| Formula | Symmetry | Theory | Average Bader volume of Sr [Å³] | Average Bader volume of Pt [Å³] | Average Bader volume of Al [Å³] |
|---|---|---|---|---|---|
| Sr2Pt3Al5 | No. 36 | r²SCAN | 17.4 | 36.1 | 11.0 |